Calculated properties

ZnScSe2 [R-3m] / r²SCAN / density of states N(E) averaged over approximately E$_F$ ± 0.2 eV 0.544 states/eV per atom / average band velocity magnitude at E$_F$ 3.186 10⁵ m/s / unscreened plasma energy averaged over polarisation directions 2.904 eV / Drude ħω_p (ab-plane component) 2.567 eV / unscreened plasma frequency along c 3.482 eV / ρ × λ (directional average) 21.78 10⁻¹⁶ Ω m²
SnGe7C2 [I-4m2], +1.5% uniaxial strain along [100], other dimensions held / GFN1-xTB (tight binding) / density of states N(E) averaged over approximately E$_F$ ± 0.2 eV 0.204 states/eV per atom / strain-induced change in total energy 1.081 meV/atom / uniaxial stress (+ tensile, − compressive) 1.341 GPa
Hf1 Ni2 Ru4 Zn1 [Amm2], (001)-plane biaxial strain: -0.75% / PBEsol / density of states N(E) averaged over approximately E$_F$ ± 0.2 eV 0.918 states/eV per atom / strain-induced change in total energy 1.631 meV/atom / average in-plane stress (σ$_{xx}$ + σ$_{yy}$)/2 (tensile > 0) -2.629 GPa
Mo2 V1 Zr2 [R-3m], fixed Ti$_2$VMo$_2$ cell / r2SCAN+SOC / density of states N(E) averaged over approximately E$_F$ ± 0.2 eV 0.945 states/eV per atom
hcp Fe, (11-20)-plane biaxial strain: -1.5% / r²SCAN / density of states N(E) averaged over approximately E$_F$ ± 0.2 eV 1.105 states/eV per atom / average band velocity magnitude at E$_F$ 3.934 10⁵ m/s / strain-induced change in total energy 9.479 meV/atom / average in-plane stress (σ$_{xx}$ + σ$_{yy}$)/2 (tensile > 0) -10.65 GPa
Ag1 Ba1 Ga3 [I4mm], [001], [100] shear strain component = +2.25% / TM / density of states N(E) averaged over approximately E$_F$ ± 0.2 eV 0.422 states/eV per atom / strain-induced change in total energy 1.387 meV/atom / shear stress component 1.068 GPa
Au1 Mg1 Sr2, (110) film, ~8 Å thick, indexed on the ordered crystal's axes, outermost Au replaced by Cu / HSE06 (remark: doubtful) / density of states N(E) averaged over approximately E$_F$ ± 0.2 eV 0.727 states/eV per atom
ordered ZrIrIn$_{0.5}$Al$_{0.5}$ [P-6m2] / rMGGAC / density of states N(E) averaged over approximately E$_F$ ± 0.2 eV 0.600 states/eV per atom
As1 Mn1 Nb1 [P-62m] / HSE06 (remark: not the ground state) / density of states N(E) averaged over approximately E$_F$ ± 0.2 eV 0.405 states/eV per atom / spin polarization around the Fermi energy -22.82 % / largest on-site spin moment 3.689 μB
Si1 Ti1 V1 [P4/nmm] / LDA / density of states N(E) averaged over approximately E$_F$ ± 0.2 eV 0.574 states/eV per atom
Mg1 Sn2 Te3 [P-3m1] / TM / density of states N(E) averaged over approximately E$_F$ ± 0.2 eV 0.023 states/eV per atom
Co3 Pd1 [P-6m2] / PBEsol / density of states N(E) averaged over approximately E$_F$ ± 0.2 eV 0.991 states/eV per atom / average band velocity magnitude at E$_F$ 3.013 10⁵ m/s / spin polarization around the Fermi energy -67.13 % / largest on-site spin moment 1.741 μB / MAE (positive for easy axis) 0.099 meV/atom / uniaxial magnetocrystalline anisotropy constant K$_u$ (positive for easy axis) 1.362 MJ/m³
Ca1 In4 Ti2 [I4/mmm] / PBEsol / density of states N(E) averaged over approximately E$_F$ ± 0.2 eV 0.892 states/eV per atom / VRH shear modulus G 43.64 GPa / Hill-averaged Young's modulus 110.0 GPa / C11 118.3 GPa / C12 63.81 GPa / C13 51.67 GPa
Ba1 Ge5 [P6/mmm] / r2SCAN+rVV10 (remark: doubtful) / density of states N(E) averaged over approximately E$_F$ ± 0.2 eV 0.296 states/eV per atom
Li1 N2 U1 [I4$_1$/amd] / TASK / density of states N(E) averaged over approximately E$_F$ ± 0.2 eV 0.591 states/eV per atom / spin polarization around the Fermi energy 100 % / largest on-site spin moment 1.176 μB
Ru, [1-100], [0001] shear strain component = +1.12% / r²SCAN / density of states N(E) averaged over approximately E$_F$ ± 0.2 eV 0.787 states/eV per atom / average band velocity magnitude at E$_F$ 6.671 10⁵ m/s / strain-induced change in total energy 1.072 meV/atom / shear stress component 2.244 GPa